## triclinic V₂(PO₄)₃ (P-1)
r²SCAN+U results
me* at 10° from [1−10]: 5.8 m₀
me* at 6° from [111]: 9.6 m₀
me* at 20° from [10−1]: 17 m₀

## HfNbSe4 (P2/m)
MS0 results
remark: doubtful: it includes the strain energy of another functional's geometry
formation energy per atom: -1.04 eV atom⁻¹

## BaCr2(P2O7)2 (P-1), at 300 K
r²SCAN+U results
frequency ω at which the normalized cumulative κL of 100 nm grains reaches 50%: 107 1/cm
frequency ω at which the normalized cumulative κL of 100 nm grains reaches 90%: 322 1/cm

## BaSr2Ga4 (Immm)
r2SCAN results
elastic stiffness constant C11: 74.4 GPa
elastic stiffness constant C12: 19.1 GPa
elastic stiffness constant C13: 20.2 GPa
elastic stiffness constant C22: 61.5 GPa
elastic stiffness constant C23: 27.9 GPa
elastic stiffness constant C33: 50.9 GPa

## monoclinic K₃BaPu₂O₉ (potassium barium plutonium oxide) (Cm)
r²SCAN shifted to the HSE06 gap results
refractive index n at 23° from [100] (λ = 589 nm): 2.14
refractive index n along [010] at λ = 589 nm: 2.16
refractive index n for 589 nm light polarised at 23° to the c axis: 2.18

## ZnVF6 (P-1)
r²SCAN+U results
effective mass of holes in a direction inclined at 10° to [1−10]: 7.9 m₀
effective mass of holes in a direction inclined at 25° to [11−1]: 38 m₀
effective mass of holes in a direction inclined at 10° to [101]: 49 m₀

## trigonal Rb₃Cu₂VCl₉ (rubidium copper vanadium chloride) (P-3m1)
r²SCAN+U+rVV10 results
saturation magnetisation μ_0M_s: 0.10 T
spin polarisation P(EF): -100 %

## cubic Sc-Co-Sn compound ScCo₄Sn (F-43m)
r2SCAN results
ratio of absorption cross-section to particle volume for a small sphere suspended in water at wavelengths of 400 to 700 nm: 12 μm²/μm³
ratio of absorption cross-section to particle volume for a small sphere suspended in water at wavelengths of 700 to 1350 nm: 2.6 μm²/μm³

## HfFe4As2 (P42/mnm)
r2SCAN results
formation energy per atom: -0.28 eV atom⁻¹

## trigonal Zr₄In₂CN (P-3m1)
r2SCAN results
first-neighbor distance r(Zr–N): 2.28 Å
first-neighbor distance r(Zr–C): 2.30 Å
first-neighbor distance r(Zr–In): 3.13 Å

## tetragonal ZnCdSn₂Sb₄ (zinc cadmium tin antimonide) (I-4)
HSE06 results
formation energy per atom: -0.11 eV atom⁻¹

## monoclinic Na₂Dy₂B₂TeO₁₀ (P2₁/c)
r2SCAN results
Vzz(Na): -1.02 ×10²¹ V/m²
quadrupole asymmetry parameter for sodium: 0.36
unsigned quadrupole coupling constant (QCC) of Na: 2.56 MHz
position of the highest-frequency peak in the sodium NQR spectrum: 1.31 MHz
Vzz(B): 2.68 ×10²¹ V/m²
quadrupole asymmetry parameter for boron: 0.43

## tetragonal SrLa₂InO (strontium lanthanum indium oxide) (P4/mmm)
r²SCAN+rVV10 results
calculated band-gap energy: 0.00 eV

## monoclinic Mg₃Ta₂O₈ (magnesium tantalum oxide) (C2/c)
r2SCAN results
bulk modulus K: 111 GPa

## orthorhombic YSi₃N₅ (P2₁2₁2₁)
r2SCAN results
calculated Eg^dir: 4.32 eV

## monoclinic Pd-Au compound Pd₈Au₃ (C2/m)
r2SCAN results
d ln M/d ln V: 2.42
K: 174 GPa

## Hf3ScP4 (P3m1)
HSE06 results
formation energy per atom: -1.50 eV atom⁻¹

## laihunite (Fe₃Si₂O₈)
r²SCAN+U results
Néel temperature TN: 128 K
magnetic transition temperature from mean-field theory (MFT): 280 K
Weiss temperature θW: -347 K
experiment: Néel temperature = 160 K (laihunite, M2 sheets; M1 iron orders only below 80 K)

## orthorhombic La-Zn-Al compound La₆ZnAl₅ (Cmmm)
r2SCAN results
La 5d partial density of states at the Fermi level per eV per La atom: 0.67
La 4f partial density of states at the Fermi level per eV per La atom: 0.084
Zn 3d partial density of states at the Fermi level per eV per Zn atom: 0.010
Al 3p partial density of states at the Fermi level per eV per Al atom: 0.32

## Fm-3m HgF2(110) on Fddd Sc2Se3(001)
r²SCAN+rVV10 results
work of separation (WoS): 1.63 J/m²
shortest interatomic distance across the interface: 1.93 Å

## tetragonal Y-Ag-Zn compound Y₄AgZn (P4/mmm)
PBEsol results
near-Fermi-level density of states (DOS, window half-width ≈ 0.4 eV): 1.237 states/eV per atom

## orthorhombic CuHgSeBr (Pmma), Mg replacing Cu
r²SCAN+rVV10 with HSE06 band edges results
no-phonon line energy for hole trapping by the defect in charge state -1: 1.31 eV
E_rel (h⁺ capture at q = -1): 0.29 eV
mean phonon energy ħω for hole capture at q = -1: 15 meV
lower limit of the Huang-Rhys parameter for hole capture at q = -1: 19.5
classical NMP hole-capture barrier (initial charge state -1): 0.91 eV
luminescence peak if a centre of charge -1 captures a hole radiatively: 1.03 eV

## Ge2SeS (R3m)
HSE06 with spin–orbit coupling results
undoped Seebeck coefficient α at 600 K (scattering rate ∝ DOS): 175 μV/K
undoped Seebeck coefficient α at 900 K (scattering rate ∝ DOS): 148 μV/K

## rhombohedral Bi₂FeInO₆ (bismuth iron indium oxide) (R3)
r²SCAN+U results
mean force-constant self-term for Bi: 178 N/m
mean force-constant self-term for Fe: 217 N/m
mean force-constant self-term for In: 271 N/m
mean force-constant self-term for O: 149 N/m